1. Sr4Bi2O in I4mm: Boltzmann equation in r2SCAN+rVV10 mean width of the phonons, as a share of their frequency, in r2SCAN with dispersion forces at 300 K 24.0 %